Formula  Space group  Theory  Volume of the conventional unit cell (Z = 1) [Å³]
Fe<sub>3</sub>CoPdNi<sub>7</sub>  #25  PBEsol  132.0